Computed values

Compound	Space group	System	Theory	Result
FeP2RuY	I-4m2, No. 119	-	r2SCAN meta-GGA	states at the Fermi level 0.42 per eV per atom
RbZn2(HPO4)(PO4)	P-1	-	r2SCAN meta-GGA	bulk modulus 43 GPa
AgBr6K3Rb2	C2/m, No. 12	-	r²SCAN+rVV10	electron effective mass 0.42 m_e
Bi2ILaO8	Cmmm, No. 65	-	r²SCAN with spin–orbit coupling	valence spin splitting 0.00 meV; valence spin splitting coefficient α 0.00 eV Å; conduction spin splitting 0.00 meV; conduction spin splitting coefficient α 0.00 eV Å
LiTl2AgTe2	Ibam	-	r²SCAN+rVV10	electron mass (along b) 0.18 m_e; electron mass (along a) 0.19 m_e; electron mass (along c) 0.65 m_e
Ir3Si5	P21/c	In on Si's site, site 4e at 0.45 0.22 0.31	r²SCAN with HSE06 band edges	transition level above valence band (0/-1) 0.01 eV; transition level below conduction band (0/-1) 1.49 eV
Se2Ta2Te	C2/m, No. 12	-	r²SCAN+rVV10	exfoliation energy 22.9 meV/Å²; exfoliation energy 77 meV/atom; layer states at Fermi level 0.39 per eV per atom; layer work function 5.06 eV; layer thickness between outermost nuclei 4.42 Å
CuInSe4Zn2	I-42m, No. 121	-	r2SCAN meta-GGA	electron mass (in the ab plane) 0.095 m_e; electron mass (along c) 0.11 m_e